Calculated properties

1. LaAl4 in I4/mmm: r2SCAN 50 K vibrational entropy 14.5 J/(mol K), 100 K vibrational entropy 47.0 J/(mol K), 200 K vibrational entropy 106.0 J/(mol K), 298 K vibrational entropy 149.0 J/(mol K), 600 K vibrational entropy 232.0 J/(mol K), 1000 K vibrational entropy 294.5 J/(mol K)